Calculated properties

r²SCAN gives InZn2CuSe4 in I-42m, tetragonal a static dielectric constant ε_0 of 11.1. r2SCAN+rVV10 gives P63/mmc Zr(10-10) on I41md TaAs(101) an interfacial work of separation of 3.66 J/m2, a minimum interfacial distance of 2.58 Å and a work function difference (Zr minus TaAs) of -0.98 eV.